{"formula": "Zn₂RhTi", "sg": "P2₁/m, monoclinic", "xc": "r2SCAN meta-GGA", "unit cell volume (8 atoms) [Å³]": 114.0}
{"formula": "K2HfRuO6", "sg": "Fm-3m", "xc": "MACE-MPA-0 (machine-learned potential)", "volume of the unit cell (Z = 4) [Å³]": 524.5}
{"formula": "Ni₃Si", "sg": "Pm3̄m, cubic", "xc": "DFT (PBE)", "unit-cell volume (Z = 1) [Å³]": 43.10}
{"formula": "In₂AsSb", "sg": "P4/nmm, tetragonal", "xc": "DFT (PBEsol)", "cell volume V [Å³]": 203.6, "number of atoms in the cell": 8}